First-principles data

## rhombohedral Ta4UN5 in R-3m
r²SCAN results
unit-cell volume (hexagonal axes, Z = 3): 338.1 Å³

## orthorhombic AlIn4PAs4 in Imm2
HSEsol results
cell volume V: 519.9 Å³
number of formula units Z: 2
volume per atom: 25.99 Å³